ZrNb2 (space group I4/mmm) by PBEsol with the coupling to phonons => γ 25.68 mJ/(mol K²)
trigonal Re$_{3}$B$_{2}$ (space group P-3m1) by PBEsol with the coupling to phonons => γ 9.58 mJ/(mol K²)
rhombohedral Li$_{3}$Al$_{2}$ (space group R-3m) by PBEsol with the coupling to phonons => γ 2.89 mJ/(mol K²)
tetragonal Ca$_{2}$Ru$_{3}$CuGe$_{4}$ (space group P-4m2) by PBEsol with the coupling to phonons => γ 20.96 mJ/(mol K²)
tetragonal YMgPb (space group I4/mmm) by PBEsol with the coupling to phonons => γ 3.10 mJ/(mol K²)
rhombohedral ScMg$_{6}$ (space group R-3m) by PBEsol with the coupling to phonons => γ 13.88 mJ/(mol K²)
OsBe2 (space group Fd-3m) by PBEsol with the coupling to phonons => γ 5.19 mJ/(mol K²)
LiN (space group Pmmm) by PBEsol with the coupling to phonons => γ 1.27 mJ/(mol K²)
rhombohedral Sc$_{2}$CuAl$_{3}$ (space group R-3m) by PBEsol with the coupling to phonons => γ 13.47 mJ/(mol K²)
hexagonal NbReSi (space group P-62m) by PBEsol with the coupling to phonons => γ 9.19 mJ/(mol K²)
cubic Ra$_{3}$Sr (space group Pm-3m) by PBEsol with the coupling to phonons => γ 19.91 mJ/(mol K²)
trigonal Ti$_{3}$Se$_{4}$S$_{2}$ (space group P-3m1) by PBEsol with the coupling to phonons => γ 8.78 mJ/(mol K²)
orthorhombic Ca$_{2}$ZnSi$_{3}$ (space group Imm2) by PBEsol with the coupling to phonons => γ 5.58 mJ/(mol K²)
tetragonal palladium monohydride (space group P4$_{2}$/mmc) by PBEsol with the coupling to phonons => γ 1.86 mJ/(mol K²)
orthorhombic CaBN (space group Cmcm) by PBEsol with the coupling to phonons => γ 2.08 mJ/(mol K²)
CsCl-type ZrZn by PBEsol with the coupling to phonons => γ 0.91 mJ/(mol K²)
La4Th (space group I4/mmm) by PBEsol with the coupling to phonons => γ 50.95 mJ/(mol K²)
cubic BiNiTe (space group P2$_{1}$3) by PBEsol with the coupling to phonons => γ 4.91 mJ/(mol K²)
cubic LuTi$_{3}$H$_{8}$ (space group Pm-3m) by PBEsol with the coupling to phonons => γ 16.56 mJ/(mol K²)
NiAs-type AlAs (space group P63/mmc) by PBEsol with the coupling to phonons => γ 1.37 mJ/(mol K²)
Ti2HgC (space group P63/mmc) by PBEsol with the coupling to phonons => γ 5.14 mJ/(mol K²)
hexagonal Hf$_{2}$SbTe (space group P-6m2) by PBEsol with the coupling to phonons => γ 12.07 mJ/(mol K²)
Li2TiZn3 (space group P4/mmm) by PBEsol with the coupling to phonons => γ 10.45 mJ/(mol K²)
cubic CaYRh$_{4}$ (space group F-43m) by PBEsol with the coupling to phonons => γ 13.68 mJ/(mol K²)
A15 Ti$_{3}$Hg by PBEsol with the coupling to phonons => γ 12.10 mJ/(mol K²)
ThAu2Si2 (space group I4/mmm) by PBEsol with the coupling to phonons => γ 5.38 mJ/(mol K²)
cubic LiMg$_{3}$ (space group Fm-3m) by PBEsol with the coupling to phonons => γ 3.77 mJ/(mol K²)
MgRhSb (space group F-43m) by PBEsol with the coupling to phonons => γ 5.96 mJ/(mol K²)
rhombohedral AuSb$_{3}$ (space group R-3m) by PBEsol with the coupling to phonons => γ 8.50 mJ/(mol K²)
BaTl2 (space group Imma) by PBEsol with the coupling to phonons => γ 2.49 mJ/(mol K²)
TiNb10Cu (space group P4mm) by PBEsol with the coupling to phonons => γ 87.22 mJ/(mol K²)
Ti3ON (space group R3m) by PBEsol with the coupling to phonons => γ 10.54 mJ/(mol K²)